LaSnSbO6 [P312]
functional: DFT-r2SCAN
average frequency weighted by the La partial VDOS: 119 1/cm
average frequency weighted by the Sn partial VDOS: 214 1/cm
average frequency weighted by the Sb partial VDOS: 241 1/cm
average frequency weighted by the O partial VDOS: 442 1/cm

CaSnWO6 [P312]
functional: DFT-r2SCAN
formation energy from the elements: -2.40 eV per atom

LiInP2O7 (lithium indium diphosphate) [P2_1]
functional: DFT-r2SCAN
density of states effective mass for electrons: 0.55 mₑ
conduction band effective density of states N_c at 300 K: 1e+19 cm⁻³
energy separation between the two lowest conduction bands: 1.76 eV
hole eff. mass: 11 mₑ
m_dh*: 13 mₑ
valence band effective density of states N_v at 300 K: 1.2e+21 cm⁻³

BaSrTi2O6(110) [perovskite (100)] on a Cu3TaS4(100) substrate
functional: r2SCAN+rVV10
minimum interfacial distance: 1.82 Å